With r2SCAN+rVV10, we obtain for monoclinic TiTe₃ (titanium tritelluride) [No. 11] a bulk elastic modulus of 35 GPa.

Calculations on tetragonal Zr₂Ga [No. 140] with r2SCAN meta-GGA yield a bulk elastic modulus of 112 GPa.

With r2SCAN+rVV10, we obtain for Sc(ClO4)2(OH)·H2O [P21/c] a bulk elastic modulus of 21 GPa.

In experiments on GaN (Fm-3m), the bulk modulus is 208 GPa (NaCl type, bulk material, high-pressure phase, high-pressure X-ray diffraction). With r2SCAN meta-GGA, we obtain for rock salt gallium nitride a bulk elastic modulus of 244 GPa.

With r2SCAN meta-GGA, we obtain for NbAgSi2 [P4/nmm] a bulk elastic modulus of 153 GPa.

Calculations on orthorhombic BaGa₂Te₂Se₂ [No. 66] with r2SCAN+rVV10 yield a bulk elastic modulus of 29 GPa.

Calculations on Ba2Ta2O7 [Cmcm] with r2SCAN meta-GGA yield a bulk elastic modulus of 109 GPa.

Calculations on orthorhombic La₅RuGa₂ [No. 55] with r2SCAN meta-GGA yield a bulk elastic modulus of 47 GPa.